Simulation summary

Q: What does r2SCAN meta-GGA give for Ga$_{5}$O$_{12}$Yb$_{3}$ garnet (T = 300 K)?
A: The isotopically pure lattice thermal conductivity is 6.8 W/(m K), the isochoric heat capacity is 2.80 MJ/(m³ K), the heat capacity weighted anharmonic linewidth percent of frequency is 1.8 and the cubic forces at classical thermal displacements percent of harmonic is 15.